CdMgPt2Al in I-4m2 was studied in r2SCAN+SOC, where its cell volume V (10 atoms) equals 179.8 Å³.